Simulation summary

Al5PSb4 (space group Imm2) by WC → unit cell volume (20 atoms) 550.0 Å³, volume per atom 27.50 Å³
Cs2NpBr6 (space group Fm-3m) by DFT (PBEsol) → unit cell volume 1316 Å³, number of atoms in the cell 36
Zr2Rh2Ga3 (space group C2/m) by DFT (r2SCAN) → unit cell volume 234.6 Å³, number of formula units Z 2
NbNF2 (space group P2_1/c) by r2SCAN+rVV10 → unit cell volume (Z = 4) 206.9 Å³
CeAuGa3 (space group I4mm) by r2SCAN+rVV10 → unit cell volume 198.7 Å³, number of formula units Z 2, volume per atom 19.87 Å³
LiCaSi (space group P-6m2) by r2SCAN+rVV10 → unit cell volume (Z = 2) 125.2 Å³
potassium diiodoargentate (space group P-3m1) by SCAN → unit cell volume 140.4 Å³, number of atoms in the cell 4
HgBrCl (space group Cmc2_1) by r2SCAN+rVV10 → unit cell volume (Z = 4) 354.0 Å³, volume per atom 29.50 Å³
TaIr3Al2 (space group P4/mmm) by DFT (LDA) → unit cell volume 83.58 Å³, number of atoms in the cell 6
ammonium chloride (space group P-43m) by vdW-DF3-opt2 → unit cell volume 54.96 Å³, number of atoms in the cell 6
Ti2GeN (space group R-3m) by DFT (PBEsol) → unit cell volume (hexagonal axes, Z = 3) 152.2 Å³
monoclinic HfO2 (space group P21/c) by DFT (PBE) → unit cell volume (Z = 4) 140.0 Å³, volume per atom 11.67 Å³